Simulation summary

GeNb(PO4)3 in R3c by HSE → computed E_gap 4.77 eV
Ti₃WGa₂ in P4/mmm by r²SCAN → ħω_p (intraband, unscreened) 2.83 eV, minimum unscreened plasma energy over polarizations 1.80 eV, lowest volume plasmon energy Ep 18.97 eV, opaque-surface solar absorptance α_sol 45 %, luminous transmittance T_lum for a 10 nm thin film 17 %, hyperbolic window width 0.00 eV
La₃Cu₄Zn₇ in C2/m by r²SCAN → N_5d(EF) of La in states/(eV·La atom) 1.08, N_4f(EF) of La in states/(eV·La atom) 0.11, N_3d(EF) of Cu in states/(eV·Cu atom) 0.085, N_3d(EF) of Zn in states/(eV·Zn atom) 0.008
Co₃Al₂Si₃ in P1̄ by r²SCAN → plasma frequency 2.33 eV, √⟨v_F²⟩ 2.97 ×10⁵ m/s, ρ0λ product 33.4 ×10⁻¹⁶ Ω m², lowest plasma frequency ωp 2.07 eV, maximum plasma energy ħω_p 2.66 eV, ρ0λ along the best axis 26.5 ×10⁻¹⁶ Ω m²
Mg3ZrAu4 in P4/mmm by r²SCAN → mean atomic volume 18.1 Å^3/atom
hexagonal Dy₂O₃, H at an interstitial site by r²SCAN with HSE06 band edges (remark: 4f levels left out) → transition level (+/-) above Ev 3.35 eV, transition level (+/-) below Ec 2.40 eV
NbNi2Te2Se in P21/m by r²SCAN+rVV10 → interband contribution to ε2 at 3 eV 11, interband contribution to ε2 at 5 eV 8.1
ZrTi₂NiIr₂Al₃ in Amm2 by r²SCAN → ΔEf -0.84 eV/atom